Computed values

Formula & Symmetry & Case & Method & Shear modulus [GPa] & Young's modulus [GPa] \\
\hline
Na2Mn3C9Cl8 & P-3m1 & - & r2SCAN+rVV10 & 29 & 74 \\
NbO₂I & Pnma, orthorhombic & - & r2SCAN+rVV10 & 29 & 72 \\
LaRhIn & P-62m & - & r2SCAN meta-GGA & 25 & 68 \\
BaP2N4 & Ama2 & - & r2SCAN meta-GGA & 79 & 202 \\
CaMgF₄ & Cmc2₁, orthorhombic & - & r2SCAN meta-GGA & 30.8 & 81.6 \\
NaUO₃Br & Cmcm, orthorhombic & no spin & r2SCAN meta-GGA & 10 & 27 \\
CoPd₂AuSn₄ & P2/m, monoclinic & - & r2SCAN meta-GGA & 42 & 111 \\
TaBO₄ & I4₁/a, tetragonal & - & r2SCAN meta-GGA & 159 & 410 \\
WXeBr6 & C2/c & no spin & r2SCAN+rVV10 & 5 & 13 \\
LuNiPb & Pnma, orthorhombic & - & r2SCAN meta-GGA & 35 & 93 \\
LaNi & Cmcm, orthorhombic & - & r2SCAN meta-GGA & 13 & 36 \\
Rb₃AuSn₄ & Pmmn, orthorhombic & - & r2SCAN+rVV10 & 9 & 22 \\
VMoB₄ & P2₁/m, monoclinic & - & r2SCAN meta-GGA & 241 & 568 \\
alpha-UO₂(OH)₂ & - & - & r2SCAN+rVV10 & 29 & 77 \\
DyIr₂Ga₃ & P6/mmm, hexagonal & - & DFT (PBEsol) & 65 & 171 \\
Ni2VGa & Fm-3m & - & r2SCAN meta-GGA & 47 & 132 \\
CaCu(CO₃)₂ & P1̄, triclinic & - & r2SCAN meta-GGA & 37 & 96 \\
AuSiAs & R3m & - & r2SCAN+rVV10 & 34 & 89 \\
ZnMoN₂ & P6₃/mmc, hexagonal & - & r2SCAN meta-GGA & 107 & 284 \\
SrIr2SiAs & P4/nmm & - & r2SCAN meta-GGA & 71 & 170 \\
CaNbN2 & R-3m & - & r2SCAN meta-GGA & 147.3 & 357 \\
BaNiF6 & R-3m & - & r2SCAN+U & 25 & 66 \\
La₂ZnSb₄ & I4̄m2, tetragonal & - & r2SCAN meta-GGA & 32 & 82 \\
Cs2In3 & I4/mmm & - & r2SCAN+rVV10 & 14 & 34 \\